Simulation summary

With GGA-PBEsol, we obtain for Hf2TaNb3N6 in R32 a conventional cell volume (hexagonal axes) of 386.5 Å³ and a number of atoms in the cell of 36.
With GGA-PBEsol, we obtain for rock-salt SnSe in Fm-3m a volume of the unit cell of 209.7 Å³, a number of formula units Z of 4 and a volume per atom of 26.21 Å³.
Calculations on HgMnAl4Se8 in P-4 with r²SCAN yield a unit-cell volume of 358.7 Å³ and a number of formula units Z of 1.
Calculations on YIn2GaAl3N7 in Cm with r²SCAN yield a conventional cell volume of 360.4 Å³ and a number of formula units Z of 2.
With r2SCAN+rVV10, we obtain for LiCaAs in P4/nmm a unit cell volume of 122.9 Å³, a number of formula units Z of 2 and a volume per atom of 20.49 Å³.
With r2SCAN+D3(BJ), we obtain for PS2 in P42nm a volume of the conventional unit cell (Z = 8) of 700.1 Å³.
With r²SCAN, we obtain for SrAg6Ga4 in P-6m2 a cell volume (11 atoms) of 210.5 Å³.
With WC, we obtain for HfTi3Si2C6 in P3m1 a cell volume V of 149.9 Å³ and a number of atoms in the cell of 12.
Calculations on Mg2(BO3)F in Pnma with r2SCAN+rVV10 yield a volume of the conventional unit cell of 269.1 Å³ and a number of atoms in the cell of 28.
Calculations on cubic strontium cobaltite with r²SCAN yield a volume of the unit cell of 54.60 Å³ and a number of formula units Z of 1.
With r2SCAN+rVV10, we obtain for K2Ga3 in I4/mmm a volume of the unit cell of 535.2 Å³, a number of formula units Z of 4 and a volume per atom of 26.76 Å³.
With LDA, we obtain for Hf3NbC2N2 in P4/mmm a volume of the conventional unit cell (Z = 1) of 90.73 Å³.